DFT (PBE) gives NiMnF<sub>6</sub> in R-3 a unit cell volume (hexagonal axes, Z = 3) of 291.4 Å³.
DFT (r2SCAN) gives ZnMnS<sub>2</sub> in Pna2<sub>1</sub> a unit cell volume of 328.2 Å³ and a number of formula units Z of 4.